1. monoclinic AgCu₈Hg₄Si₃Te₈Se₈ [#5]: r2SCAN+rVV10 conventional cell volume 1601 Å³, number of atoms in the cell 64
2. rhombohedral zinc bismuth sulfide Zn₂BiS [#166]: HSE06 hybrid DFT conventional cell volume (hexagonal axes, Z = 3) 247.1 Å³, volume per atom 20.59 Å³
3. chalcopyrite zinc silicon phosphide: SCAN conventional cell volume (Z = 4) 300.0 Å³
4. SnSiO4 [I41/a]: GGA-PBEsol conventional cell volume 234.7 Å³, number of formula units Z 4
5. trigonal La₂LuTh intermetallic [#164]: GGA-PBEsol conventional cell volume (4 atoms) 126.2 Å³, volume per atom 31.55 Å³
6. orthorhombic cobalt hafnium zirconium germanide Co₄HfZrGe₄ [#65]: GGA-PBEsol conventional cell volume 281.9 Å³, number of formula units Z 2, volume per atom 14.09 Å³
7. K2WO4 [C2/m]: r2SCAN+rVV10 conventional cell volume (28 atoms) 497.0 Å³
8. tetragonal scandium yttrium aluminum nitride ScYAlN₃ [#107]: SevenNet-0 (machine-learned potential) conventional cell volume 143.5 Å³, number of formula units Z 2